Computed values

With r2SCAN+rVV10, we obtain for Sb2Si3O9 [P63/m] a phonon entropy at 50 K of 21 J/(mol K), a phonon entropy at 100 K of 69 J/(mol K), a phonon entropy at 200 K of 164 J/(mol K), a phonon entropy at 298 K of 246 J/(mol K), a phonon entropy at 600 K of 435 J/(mol K) and a phonon entropy at 1000 K of 599 J/(mol K).
Calculations on Ba2AuN [R-3m] with r2SCAN+rVV10 yield a phonon entropy at 50 K of 44.8 J/(mol K), a phonon entropy at 100 K of 90.4 J/(mol K), a phonon entropy at 200 K of 149.6 J/(mol K), a phonon entropy at 298 K of 187.2 J/(mol K), a phonon entropy at 600 K of 255.6 J/(mol K) and a phonon entropy at 1000 K of 306.4 J/(mol K).
With r2SCAN+U, we obtain for Sr3CuFe2O8 [Pmm2] a phonon entropy at 50 K of 20 J/(mol K), a phonon entropy at 100 K of 81 J/(mol K), a phonon entropy at 200 K of 216 J/(mol K), a phonon entropy at 298 K of 325 J/(mol K), a phonon entropy at 600 K of 546 J/(mol K) and a phonon entropy at 1000 K of 720 J/(mol K).
Calculations on C8H10N4O2 [P21/c] with r2SCAN+rVV10 yield a phonon entropy at 50 K of 22 J/(mol K), a phonon entropy at 100 K of 62 J/(mol K), a phonon entropy at 200 K of 144 J/(mol K), a phonon entropy at 298 K of 218 J/(mol K), a phonon entropy at 600 K of 425 J/(mol K) and a phonon entropy at 1000 K of 638 J/(mol K).
Calculations on C9H14AgN5S3 [P63/m] with r2SCAN+rVV10 yield a phonon entropy at 50 K of 61 J/(mol K), a phonon entropy at 100 K of 154 J/(mol K), a phonon entropy at 200 K of 301 J/(mol K), a phonon entropy at 298 K of 416 J/(mol K), a phonon entropy at 600 K of 701 J/(mol K) and a phonon entropy at 1000 K of 986 J/(mol K).
Calculations on InAsS3 [Pnma] with r2SCAN+rVV10 yield a phonon entropy at 50 K of 20.5 J/(mol K), a phonon entropy at 100 K of 55.5 J/(mol K), a phonon entropy at 200 K of 117.0 J/(mol K), a phonon entropy at 298 K of 161.0 J/(mol K), a phonon entropy at 600 K of 244.0 J/(mol K) and a phonon entropy at 1000 K of 307.0 J/(mol K).
Calculations on CsGd2Ag3Te5 [Cmcm] with r2SCAN+rVV10 yield a phonon entropy at 50 K of 114 J/(mol K), a phonon entropy at 100 K of 255 J/(mol K), a phonon entropy at 200 K of 430 J/(mol K), a phonon entropy at 298 K of 537 J/(mol K), a phonon entropy at 600 K of 727 J/(mol K) and a phonon entropy at 1000 K of 867 J/(mol K).
Calculations on BaCu(TeO3)2 [C2/c] with DFT (r2SCAN) yield a phonon entropy at 50 K of 38 J/(mol K), a phonon entropy at 100 K of 97 J/(mol K), a phonon entropy at 200 K of 195 J/(mol K), a phonon entropy at 298 K of 268 J/(mol K), a phonon entropy at 600 K of 421 J/(mol K) and a phonon entropy at 1000 K of 543 J/(mol K).
With r2SCAN+U, we obtain for Ruddlesden-Popper Sr3Fe2O6 a phonon entropy at 50 K of 15 J/(mol K), a phonon entropy at 100 K of 66 J/(mol K), a phonon entropy at 200 K of 170 J/(mol K), a phonon entropy at 298 K of 255 J/(mol K), a phonon entropy at 600 K of 428 J/(mol K) and a phonon entropy at 1000 K of 564 J/(mol K).
With DFT (r2SCAN), we obtain for LaFe2P2 [I4/mmm] a phonon entropy at 50 K of 12.0 J/(mol K), a phonon entropy at 100 K of 43.0 J/(mol K), a phonon entropy at 200 K of 100.5 J/(mol K), a phonon entropy at 298 K of 143.0 J/(mol K), a phonon entropy at 600 K of 225.5 J/(mol K) and a phonon entropy at 1000 K of 288.0 J/(mol K).
Calculations on Y2P4O13 [C2221] with DFT (r2SCAN) yield a phonon entropy at 50 K of 25 J/(mol K), a phonon entropy at 100 K of 84 J/(mol K), a phonon entropy at 200 K of 209 J/(mol K), a phonon entropy at 298 K of 317 J/(mol K), a phonon entropy at 600 K of 566 J/(mol K) and a phonon entropy at 1000 K of 785 J/(mol K).
With DFT (r2SCAN), we obtain for D022 TaPd3 [I4/mmm] a phonon entropy at 50 K of 12.8 J/(mol K), a phonon entropy at 100 K of 48.8 J/(mol K), a phonon entropy at 200 K of 105.6 J/(mol K), a phonon entropy at 298 K of 143.2 J/(mol K), a phonon entropy at 600 K of 211.2 J/(mol K) and a phonon entropy at 1000 K of 262.0 J/(mol K).
With DFT (r2SCAN), we obtain for TaCrP [Pnma] a phonon entropy at 50 K of 4.2 J/(mol K), a phonon entropy at 100 K of 18.9 J/(mol K), a phonon entropy at 200 K of 49.8 J/(mol K), a phonon entropy at 298 K of 73.8 J/(mol K), a phonon entropy at 600 K of 122.4 J/(mol K) and a phonon entropy at 1000 K of 159.6 J/(mol K).
Calculations on NiInF6 [P-1] with r2SCAN+U yield a phonon entropy at 50 K of 14.4 J/(mol K), a phonon entropy at 100 K of 49.6 J/(mol K), a phonon entropy at 200 K of 124.8 J/(mol K), a phonon entropy at 298 K of 185.6 J/(mol K), a phonon entropy at 600 K of 311.2 J/(mol K) and a phonon entropy at 1000 K of 409.6 J/(mol K).
Calculations on Te2SeO7 [Pmn21] with r2SCAN+rVV10 yield a phonon entropy at 50 K of 24 J/(mol K), a phonon entropy at 100 K of 68 J/(mol K), a phonon entropy at 200 K of 151 J/(mol K), a phonon entropy at 298 K of 219 J/(mol K), a phonon entropy at 600 K of 366 J/(mol K) and a phonon entropy at 1000 K of 486 J/(mol K).
Calculations on InSe [Pmmn] with r2SCAN+rVV10 yield a phonon entropy at 50 K of 19.2 J/(mol K), a phonon entropy at 100 K of 41.4 J/(mol K), a phonon entropy at 200 K of 71.4 J/(mol K), a phonon entropy at 298 K of 90.2 J/(mol K), a phonon entropy at 600 K of 124.6 J/(mol K) and a phonon entropy at 1000 K of 150.0 J/(mol K). Measurements on InSe (phase not stated) find a standard entropy of 19.5 cal/(mol K) (298 K).
Calculations on FeGaSbO6 [C2/c] with r2SCAN+U yield a phonon entropy at 50 K of 9.0 J/(mol K), a phonon entropy at 100 K of 35.1 J/(mol K), a phonon entropy at 200 K of 99.9 J/(mol K), a phonon entropy at 298 K of 160.2 J/(mol K), a phonon entropy at 600 K of 293.4 J/(mol K) and a phonon entropy at 1000 K of 403.2 J/(mol K).
With DFT (r2SCAN), we obtain for ZnCN2 [I-42d] a phonon entropy at 50 K of 6.4 J/(mol K), a phonon entropy at 100 K of 21.2 J/(mol K), a phonon entropy at 200 K of 50.4 J/(mol K), a phonon entropy at 298 K of 74.0 J/(mol K), a phonon entropy at 600 K of 126.4 J/(mol K) and a phonon entropy at 1000 K of 170.8 J/(mol K).
Calculations on TlCu(SO4)(OH) [P21/m] with r2SCAN+rVV10 yield a phonon entropy at 50 K of 36.9 J/(mol K), a phonon entropy at 100 K of 81.0 J/(mol K), a phonon entropy at 200 K of 150.3 J/(mol K), a phonon entropy at 298 K of 203.4 J/(mol K), a phonon entropy at 600 K of 323.1 J/(mol K) and a phonon entropy at 1000 K of 424.8 J/(mol K).
With r2SCAN+U, we obtain for Sr3TiV2O9 [C2] a phonon entropy at 50 K of 16 J/(mol K), a phonon entropy at 100 K of 76 J/(mol K), a phonon entropy at 200 K of 204 J/(mol K), a phonon entropy at 298 K of 314 J/(mol K), a phonon entropy at 600 K of 542 J/(mol K) and a phonon entropy at 1000 K of 726 J/(mol K).
With r2SCAN+rVV10, we obtain for Cu2SnTe3 [Imm2] a phonon entropy at 50 K of 45.0 J/(mol K), a phonon entropy at 100 K of 109.2 J/(mol K), a phonon entropy at 200 K of 198.6 J/(mol K), a phonon entropy at 298 K of 255.0 J/(mol K), a phonon entropy at 600 K of 358.2 J/(mol K) and a phonon entropy at 1000 K of 433.8 J/(mol K). Experiment gives Cu2SnTe3 (phase not stated) a standard entropy of 278 J/(mol K) (298 K, EMF).
With DFT (r2SCAN), we obtain for SrP8N14 [Cmcm] a phonon entropy at 50 K of 12 J/(mol K), a phonon entropy at 100 K of 46 J/(mol K), a phonon entropy at 200 K of 147 J/(mol K), a phonon entropy at 298 K of 251 J/(mol K), a phonon entropy at 600 K of 527 J/(mol K) and a phonon entropy at 1000 K of 782 J/(mol K).
Calculations on YAgTe2 [P3m1] with r2SCAN+rVV10 yield a phonon entropy at 50 K of 37.6 J/(mol K), a phonon entropy at 100 K of 85.2 J/(mol K), a phonon entropy at 200 K of 147.2 J/(mol K), a phonon entropy at 298 K of 185.6 J/(mol K), a phonon entropy at 600 K of 254.8 J/(mol K) and a phonon entropy at 1000 K of 305.6 J/(mol K).
With DFT (r2SCAN), we obtain for CsLiCrO4 [P21/c] a phonon entropy at 50 K of 32.2 J/(mol K), a phonon entropy at 100 K of 72.1 J/(mol K), a phonon entropy at 200 K of 133.7 J/(mol K), a phonon entropy at 298 K of 181.3 J/(mol K), a phonon entropy at 600 K of 282.8 J/(mol K) and a phonon entropy at 1000 K of 366.8 J/(mol K).